Calculated properties

| Crystal | Symmetry | Theory | Result |
|---|---|---|---|
| Co9Ti3Si16B2O50 | Cm | r2SCAN+U+rVV10 | conventional cell volume (160 atoms) 2067 Å³; volume per atom 12.92 Å³ |
| α-trilithium antimonide | - | PBE | conventional cell volume (Z = 2) 157.9 Å³ |
| monoclinic double perovskite Sr2ScNbO6 | - | r2SCAN | conventional cell volume (Z = 2) 261.9 Å³ |
| BaAgO2 | P4/mmm | r2SCAN-L | conventional cell volume (Z = 1) 67.32 Å³ |